Computed values

orthorhombic CrB
functional: LAK
unit-cell volume (8 atoms): 68.96 Å³

ZrSn4S7Se3 (P3m1)
functional: rev-vdW-DF2
volume of the conventional unit cell: 356.9 Å³
number of atoms in the cell: 15